Computed values

| formula | space group | case | theory | result |
|---|---|---|---|---|
| cubic Ag3CrO4F | P-43m | - | DFT-r2SCAN | Raman shift Δν̃ of the most intense peak 855 1/cm; percent area of the most intense Raman band 48; Raman scattering efficiency of the most intense mode 8100 ×10⁻⁹ per cm per sr; combined scattering efficiency of all Raman-active modes 17000 ×10⁻⁹ per cm per sr; average ion-clamped dielectric constant 5.50 |
| Co2VGeSi2 | P4/mmm | - | DFT-r2SCAN | mean atomic volume 12 Å³ per atom |
| In2HfSiO7 | Cm | +1.6% uniaxial strain along [001], other dimensions held | G0W0+BSE | BSE refractive index at 589 nm 1.923 |
| K2PbZnF6 | Fm-3m | - | PET-MAD-S 1.6+D3(BJ) (machine-learned potential) | softest optical mode frequency at q = 0 (negative if unstable) -104.3 1/cm |